Simulation summary

(010)-oriented Mg2Nb2O7 surface (space group C2/m, monoclinic), top layer MgO2, then Nb2O3, from the bulk band edges / DFT-HSE06 / surface electron affinity χ 3.21 eV
MgIn2Se4 (space group I-42m, tetragonal) / r2SCAN with spin–orbit coupling / r²SCAN energy gap with spin-orbit interaction 1.45 eV
ordered Y3Sc0.5Ga0.5N4 (space group P2/m, monoclinic), -3% isotropic strain within the (001) plane / DFT-r2SCAN / unit-cell parameter a 5.731 Å / lattice constant b 3.270 Å / lattice constant c 11.27 Å / density 6.054 g/cm3 / mean distance to the closest neighbouring atom 2.319 Å / distance from scandium to the closest atom in its first coordination shell 2.256 Å
Pm-3m MgAu(100) on Pmn21 Te2SO7(010) / r2SCAN+rVV10 / smallest cross-interface atomic separation 1.99 Å / interface dipole -3.11 eV
LaPrFe2Ge6 (space group Pmn2_1, orthorhombic), 2/2 SL / PET-OMat-S (machine-learned potential) / bulk modulus K 93 GPa
(001)-oriented Ca4Ir8As7 surface (space group P2_1/m, monoclinic), top layer a half-occupied layer of Ca, then Ir / DFT-r2SCAN / electron work function 3.35 eV
tetragonal MoO2(100) on top of hexagonal AcBr3(10-10) / r2SCAN+rVV10 (remark: this method failed a lab check: work of separation) / work of separation W_sep 0.60 J/m²
Hf3P2S3 (space group Cmcm, orthorhombic) / r2SCAN+rVV10 / cell volume per atom 23.1 Å^3/atom
TiNbRuAl5 (space group P4/mmm, tetragonal) / DFT-PBEsol / lowest zone-center optical phonon frequency (negative if imaginary) 69.71 cm⁻¹
CrVF6 (space group R-3) / DFT-HSE06 / largest magnitude of the magnetisation integrated over one Cr-centred atomic sphere 2.45 μ_B / largest magnitude of the magnetisation integrated over one V-centred atomic sphere 1.56 μ_B
ordered Cs1.5Li0.5UTe3 (space group C2/m, monoclinic) / r2SCAN+rVV10 / transport spin polarization Pt 100 %
Sc2SbTe (space group R3m), (11-20) surface, 4.0 Å film / DFT-PBEsol / surface energy σ 0.83 J/m²
ordered PtS1.5Te0.25Se0.25 (space group Cm, monoclinic) / SOGGA (remark: doubtful: it includes the strain energy of another functional's geometry) / enthalpy of formation -0.39 eV/atom
SrCa2PdPt6B2 (space group R-3m) / DFT-r2SCAN / cell volume per atom 16.8 Å^3/atom
LaVGe (space group P4/nmm, tetragonal) / DFT-r2SCAN / n(Ge 4s) per atom summed over filled states 1.4 / mean energy of the filled germanium 4s states measured from the Fermi level -8.41 eV / n(Ge 4p) per atom summed over filled states 3.1 / mean energy of the filled germanium 4p states measured from the Fermi level -2.30 eV
Mg5MnSb4 (space group P3m1, trigonal) / r2SCAN+rVV10 and PBEsol+U / low-frequency dielectric constant 27.1